First-principles data

Ga$_{3}$MgSc$_{4}$ (space group R$\bar{3}$m, no. 166) by DFT-r2SCAN → unscreened Drude ħω_p 3.22 eV, smallest eigenvalue of the unscreened plasma frequency tensor 2.97 eV, lowest-energy plasmon 13.95 eV, solar absorptivity of the opaque material 45 %, luminous transmittance of a 10 nm thick film 18 %, width of the hyperbolic region 0.00 eV
AlZn$_{4}$Pt$_{5}$ (space group P4/mmm, no. 123) by DFT-r2SCAN → unscreened Drude ħω_p 7.15 eV, smallest eigenvalue of the unscreened plasma frequency tensor 6.39 eV, lowest-energy plasmon 16.28 eV, quasi-static Q$_{LSPR}$ (−ε$_{1}$/ε$_{2}$) at 633 nm 0.44, solar absorptivity of the opaque material 35 %, luminous transmittance of a 10 nm thick film 34 %
La4ZnIn3 (space group P4/mmm) by DFT-r2SCAN → unscreened Drude ħω_p 3.12 eV, smallest eigenvalue of the unscreened plasma frequency tensor 3.03 eV, lowest-energy plasmon 11.61 eV, quasi-static Q$_{LSPR}$ (−ε$_{1}$/ε$_{2}$) at 633 nm 0.05, solar absorptivity of the opaque material 40 %, luminous transmittance of a 10 nm thick film 19 %
BaCa3Ni (space group Pmn21) by r²SCAN+rVV10 → unscreened Drude ħω_p 1.74 eV, smallest eigenvalue of the unscreened plasma frequency tensor 1.51 eV, lowest-energy plasmon 4.78 eV, width of the transparent region above the plasmon frequency 0.00 eV, quasi-static Q$_{LSPR}$ (−ε$_{1}$/ε$_{2}$) at 633 nm 0.72, solar absorptivity of the opaque material 37 %
AgYLa$_{4}$ (space group P4/mmm, no. 123) by DFT-r2SCAN → unscreened Drude ħω_p 3.18 eV, smallest eigenvalue of the unscreened plasma frequency tensor 1.92 eV, lowest-energy plasmon 10.40 eV, quasi-static Q$_{LSPR}$ (−ε$_{1}$/ε$_{2}$) at 633 nm 0.41, solar absorptivity of the opaque material 37 %, luminous transmittance of a 10 nm thick film 24 %
PtFe$_{2}$Nb (space group P4/mmm, no. 123) by DFT-r2SCAN → unscreened Drude ħω_p 4.24 eV, lowest-energy plasmon 12.94 eV, solar absorptivity of the opaque material 40 %, luminous transmittance of a 10 nm thick film 10 %, width of the hyperbolic region 0.00 eV, average interband dielectric loss factor ε″ over the 800–2500 nm band 30
CaRh2Sn2 (space group P4/nmm) by DFT-r2SCAN → unscreened Drude ħω_p 3.82 eV, smallest eigenvalue of the unscreened plasma frequency tensor 2.78 eV, lowest-energy plasmon 12.29 eV, quasi-static Q$_{LSPR}$ (−ε$_{1}$/ε$_{2}$) at 633 nm 0.63, solar absorptivity of the opaque material 37 %, luminous transmittance of a 10 nm thick film 37 %
Rh$_{4}$Y$_{3}$Ca (space group P4/mmm, no. 123) by DFT-r2SCAN → unscreened Drude ħω_p 5.45 eV, lowest-energy plasmon 10.52 eV, quasi-static Q$_{LSPR}$ (−ε$_{1}$/ε$_{2}$) at 633 nm 0.61, solar absorptivity of the opaque material 39 %, luminous transmittance of a 10 nm thick film 45 %, width of the hyperbolic region 0.00 eV
Ru$_{3}$W (space group I4/mmm, no. 139) by DFT-r2SCAN → unscreened Drude ħω_p 6.71 eV, smallest eigenvalue of the unscreened plasma frequency tensor 6.52 eV, lowest-energy plasmon 10.27 eV, quasi-static Q$_{LSPR}$ (−ε$_{1}$/ε$_{2}$) at 633 nm 0.29, solar absorptivity of the opaque material 28 %, luminous transmittance of a 10 nm thick film 10 %
Al$_{3}$Cu$_{2}$NiSc$_{3}$ (space group P$\bar{6}$2m, no. 189) by DFT-r2SCAN → unscreened Drude ħω_p 3.99 eV, smallest eigenvalue of the unscreened plasma frequency tensor 2.99 eV, lowest-energy plasmon 14.87 eV, quasi-static Q$_{LSPR}$ (−ε$_{1}$/ε$_{2}$) at 633 nm 0.02, solar absorptivity of the opaque material 42 %, luminous transmittance of a 10 nm thick film 24 %
Pd$_{5}$Mn$_{2}$Mg (space group I4/mmm, no. 139) by DFT-r2SCAN → unscreened Drude ħω_p 3.51 eV, quasi-static Q$_{LSPR}$ (−ε$_{1}$/ε$_{2}$) at 633 nm 0.19, solar absorptivity of the opaque material 38 %, luminous transmittance of a 10 nm thick film 17 %, width of the hyperbolic region 0.00 eV, average interband dielectric loss factor ε″ over the 800–2500 nm band 44
YTa2Ga4 (space group I4/mmm) by DFT-r2SCAN → unscreened Drude ħω_p 3.74 eV, smallest eigenvalue of the unscreened plasma frequency tensor 3.48 eV, lowest-energy plasmon 16.91 eV, solar absorptivity of the opaque material 47 %, luminous transmittance of a 10 nm thick film 25 %, width of the hyperbolic region 0.00 eV